DFT results

[r2SCAN+U+rVV10] Cs2NiAuBr6 [I4/mmm]: distance to the next valence band of its spin = 0.62 eV
[r2SCAN+rVV10 with HSE06 band edges] cubic ZnGa₂O₄ (100) covered by cubic AlAs (110), lattice match 2: valence offset (film less substrate) = 3.66 eV, conduction offset (film less substrate) = 1.22 eV